Within DFT-r2SCAN, MgNi4In in F-43m is found to have an energy above hull of 25 meV/atom, a cohesive energy of 3.92 eV/atom, a states at Fermi level of 0.89 per eV per atom, an unenhanced Sommerfeld coefficient of 12.66 mJ/(mol K²) and a density of 7.89 g/cm³.
Within DFT-r2SCAN, Ga3AuMg3 in C2/m, monoclinic is found to have an energy above hull of 19 meV/atom, a cohesive energy of 2.72 eV/atom, a states at Fermi level of 0.27 per eV per atom, an unenhanced Sommerfeld coefficient of 4.41 mJ/(mol K²), a density of 6.01 g/cm³ and a formation energy with spin-orbit coupling of -0.287 eV/atom.
Within DFT-r2SCAN, InAu2Ca2 in P4/mbm, tetragonal is found to have an energy above hull of 31 meV/atom, a cohesive energy of 3.46 eV/atom, a states at Fermi level of 0.54 per eV per atom, an unenhanced Sommerfeld coefficient of 6.40 mJ/(mol K²), a density of 8.04 g/cm³ and a formation energy with spin-orbit coupling of -0.778 eV/atom.
SnInRu in P4/nmm, tetragonal was studied in DFT-r2SCAN, where its energy above hull equals 36 meV/atom, its cohesive energy equals 4.14 eV/atom, its states at Fermi level equals 0.29 per eV per atom, its unenhanced Sommerfeld coefficient equals 2.04 mJ/(mol K²), its density equals 9.07 g/cm³ and its formation energy with spin-orbit coupling equals -0.156 eV/atom.
Within DFT-r2SCAN, InAu2Ba4 in Cmmm, orthorhombic is found to have an energy above hull of 60 meV/atom, a cohesive energy of 3.06 eV/atom, a states at Fermi level of 0.89 per eV per atom, an unenhanced Sommerfeld coefficient of 14.63 mJ/(mol K²), a density of 6.51 g/cm³ and a formation energy with spin-orbit coupling of -0.573 eV/atom.
Pd17La7P12 in C2/m, monoclinic was studied in DFT-r2SCAN, where its energy above hull equals 18 meV/atom, its cohesive energy equals 4.91 eV/atom, its states at Fermi level equals 0.47 per eV per atom, its unenhanced Sommerfeld coefficient equals 40.3 mJ/(mol K²) and its density equals 8.15 g/cm³.
Within DFT-r2SCAN, ZnMg6Ba2 in C2/m, monoclinic is found to have an energy above hull of 86 meV/atom, a cohesive energy of 1.78 eV/atom, a states at Fermi level of 0.63 per eV per atom, an unenhanced Sommerfeld coefficient of 13.41 mJ/(mol K²) and a density of 3.03 g/cm³.
Within DFT-r2SCAN, Cu2RhMg8 in C2/m, monoclinic is found to have an energy above hull of 67 meV/atom, a cohesive energy of 2.57 eV/atom, a states at Fermi level of 0.34 per eV per atom, an unenhanced Sommerfeld coefficient of 8.8 mJ/(mol K²) and a density of 3.52 g/cm³.
Within DFT-r2SCAN, C15 HfNi2 in Fd-3m is found to have an energy above hull of 42 meV/atom, a cohesive energy of 5.68 eV/atom, a states at Fermi level of 0.57 per eV per atom, an unenhanced Sommerfeld coefficient of 3.99 mJ/(mol K²), a density of 12.15 g/cm³ and a formation energy with spin-orbit coupling of -0.463 eV/atom.
Within DFT-r2SCAN, KGeF6 in R-3m, rhombohedral is found to have an energy above hull of 91 meV/atom, a cohesive energy of 3.67 eV/atom, a states at Fermi level of 0.60 per eV per atom, an unenhanced Sommerfeld coefficient of 11.36 mJ/(mol K²) and a density of 3.35 g/cm³.
Within r2SCAN+rVV10, La4PTeSe2 in P2/m is found to have an energy above hull of 27 meV/atom, a cohesive energy of 5.62 eV/atom, a states at Fermi level of 0.46 per eV per atom, an unenhanced Sommerfeld coefficient of 8.72 mJ/(mol K²), a density of 6.15 g/cm³ and a formation energy with spin-orbit coupling of -2.073 eV/atom.
CaAu4As in F-43m was studied in DFT-r2SCAN, where its energy above hull equals 166 meV/atom, its cohesive energy equals 3.44 eV/atom, its states at Fermi level equals 0.40 per eV per atom, its unenhanced Sommerfeld coefficient equals 5.70 mJ/(mol K²), its density equals 12.4 g/cm³ and its formation energy with spin-orbit coupling equals -0.334 eV/atom.
Ga2Cu2Sc2Y in R-3m, rhombohedral was studied in DFT-r2SCAN, where its energy above hull equals 71 meV/atom, its cohesive energy equals 4.14 eV/atom, its states at Fermi level equals 0.30 per eV per atom, its unenhanced Sommerfeld coefficient equals 4.90 mJ/(mol K²) and its density equals 5.53 g/cm³.
Within DFT-r2SCAN, Ir7Zr4Ge6 in Im-3m, cubic is found to have an energy above hull of 0.0 meV/atom, a cohesive energy of 6.48 eV/atom, a states at Fermi level of 0.20 per eV per atom, an unenhanced Sommerfeld coefficient of 8.2 mJ/(mol K²), a density of 13 g/cm³ and a formation energy with spin-orbit coupling of -0.821 eV/atom.
Within DFT-r2SCAN, Mg15Sc2La2 in R-3m, rhombohedral is found to have an energy above hull of 40 meV/atom, a cohesive energy of 2.24 eV/atom, a states at Fermi level of 0.67 per eV per atom, an unenhanced Sommerfeld coefficient of 30.0 mJ/(mol K²) and a density of 2.54 g/cm³.
Within DFT-r2SCAN, SnGaZr in Cmcm, orthorhombic is found to have an energy above hull of 57 meV/atom, a cohesive energy of 4.41 eV/atom, a states at Fermi level of 0.47 per eV per atom, an unenhanced Sommerfeld coefficient of 3.30 mJ/(mol K²), a density of 7.50 g/cm³ and a formation energy with spin-orbit coupling of -0.482 eV/atom.
Within DFT-r2SCAN, Al2Ni5Sc in I4/mmm, tetragonal is found to have an energy above hull of 21 meV/atom, a cohesive energy of 4.84 eV/atom, a states at Fermi level of 0.33 per eV per atom, an unenhanced Sommerfeld coefficient of 6.24 mJ/(mol K²) and a density of 6.72 g/cm³.
Ga3Au8 in Cmmm, orthorhombic was studied in DFT-r2SCAN, where its energy above hull equals 73 meV/atom, its cohesive energy equals 3.32 eV/atom, its states at Fermi level equals 0.31 per eV per atom, its unenhanced Sommerfeld coefficient equals 8.0 mJ/(mol K²), its density equals 14 g/cm³ and its formation energy with spin-orbit coupling equals -0.056 eV/atom.
Within DFT-r2SCAN, TiNbPdZn in P4mm is found to have an energy above hull of 81 meV/atom, a cohesive energy of 4.48 eV/atom, a states at Fermi level of 0.75 per eV per atom, an unenhanced Sommerfeld coefficient of 7.12 mJ/(mol K²) and a density of 8.21 g/cm³.
Within r2SCAN+U, BiNiPoO6 in P-31c is found to have an energy above hull of 74 meV/atom, a states at Fermi level of 0.05 per eV per atom, an unenhanced Sommerfeld coefficient of 1.17 mJ/(mol K²), a density of 8.17 g/cm³ and a formation energy with spin-orbit coupling of -0.863 eV/atom.
SnAlAg2Se4 in I-4, tetragonal was studied in r2SCAN+rVV10, where its energy above hull equals 106 meV/atom, its cohesive energy equals 3.47 eV/atom, its states at Fermi level equals 0.33 per eV per atom, its unenhanced Sommerfeld coefficient equals 6.16 mJ/(mol K²), its density equals 5.23 g/cm³ and its formation energy with spin-orbit coupling equals -0.425 eV/atom.
CoW in P6_3/mmc, hexagonal was studied in DFT-r2SCAN, where its energy above hull equals 137 meV/atom, its cohesive energy equals 6.21 eV/atom, its states at Fermi level equals 0.53 per eV per atom, its unenhanced Sommerfeld coefficient equals 2.52 mJ/(mol K²), its density equals 15.59 g/cm³ and its formation energy with spin-orbit coupling equals 0.147 eV/atom.
Within DFT-r2SCAN, AlCo4Fe3 in P4/mmm, tetragonal is found to have an energy above hull of 0.0 meV/atom, a cohesive energy of 4.87 eV/atom, a states at Fermi level of 0.18 per eV per atom, an unenhanced Sommerfeld coefficient of 3.36 mJ/(mol K²) and a density of 7.81 g/cm³.
TaTi2HfN4 in P2/m, monoclinic was studied in DFT-r2SCAN, where its energy above hull equals 101 meV/atom, its cohesive energy equals 7.04 eV/atom, its states at Fermi level equals 0.41 per eV per atom, its unenhanced Sommerfeld coefficient equals 7.68 mJ/(mol K²), its density equals 10.27 g/cm³ and its formation energy with spin-orbit coupling equals -1.686 eV/atom.
Al3CuPt in P2_1/m, monoclinic was studied in DFT-r2SCAN, where its energy above hull equals 88 meV/atom, its cohesive energy equals 4.66 eV/atom, its states at Fermi level equals 0.28 per eV per atom, its unenhanced Sommerfeld coefficient equals 3.30 mJ/(mol K²), its density equals 7.36 g/cm³ and its formation energy with spin-orbit coupling equals -0.581 eV/atom.
ZrSc8N6 in R-3, rhombohedral was studied in DFT-r2SCAN, where its energy above hull equals 30 meV/atom, its cohesive energy equals 6.18 eV/atom, its states at Fermi level equals 0.33 per eV per atom, its unenhanced Sommerfeld coefficient equals 11.6 mJ/(mol K²) and its density equals 4.16 g/cm³.
Within DFT-r2SCAN, Sn5Mg2 in P4/mbm, tetragonal is found to have an energy above hull of 122 meV/atom, a cohesive energy of 2.81 eV/atom, a states at Fermi level of 0.41 per eV per atom, an unenhanced Sommerfeld coefficient of 6.79 mJ/(mol K²), a density of 6.00 g/cm³ and a formation energy with spin-orbit coupling of 0.013 eV/atom.
HfRhTe4 in P2/m, monoclinic was studied in r2SCAN+rVV10, where its energy above hull equals 103 meV/atom, its cohesive energy equals 4.38 eV/atom, its states at Fermi level equals 0.41 per eV per atom, its unenhanced Sommerfeld coefficient equals 5.76 mJ/(mol K²), its density equals 7.81 g/cm³ and its formation energy with spin-orbit coupling equals -0.629 eV/atom.
InLa3O3 in C2/m, monoclinic was studied in DFT-r2SCAN, where its energy above hull equals 7 meV/atom, its cohesive energy equals 6.06 eV/atom, its states at Fermi level equals 0.16 per eV per atom, its unenhanced Sommerfeld coefficient equals 2.66 mJ/(mol K²) and its density equals 6.05 g/cm³.
Within DFT-r2SCAN, InZn4Cu5 in P4/mmm, tetragonal is found to have an energy above hull of 35 meV/atom, a cohesive energy of 2.84 eV/atom, a states at Fermi level of 0.22 per eV per atom, an unenhanced Sommerfeld coefficient of 5.1 mJ/(mol K²) and a density of 8.69 g/cm³.
Within DFT-r2SCAN, KIrO3 in Pn-3 is found to have an energy above hull of 0.0 meV/atom, a cohesive energy of 4.53 eV/atom, a states at Fermi level of 0.29 per eV per atom, an unenhanced Sommerfeld coefficient of 3.45 mJ/(mol K²), a density of 6.58 g/cm³ and a formation energy with spin-orbit coupling of -1.250 eV/atom. Experimentally, it has a density of 6.5 g/cm³ (KSbO3 type).
Rh3Co13 in P-6m2, hexagonal was studied in DFT-r2SCAN, where its energy above hull equals 26 meV/atom, its cohesive energy equals 4.85 eV/atom, its states at Fermi level equals 0.71 per eV per atom, its unenhanced Sommerfeld coefficient equals 26.7 mJ/(mol K²) and its density equals 9.71 g/cm³.